Computed values

We ran r²SCAN on hexagonal SnGa4Zn (P6/mmm, no. 191) and found that its spectral reflectance R(λ) at 450 nm is 89 %, its spectral reflectance R(λ) at 550 nm is 89 %, its spectral reflectance R(λ) at 633 nm is 91 % and its spectral reflectance R(λ) at 650 nm is 91 %.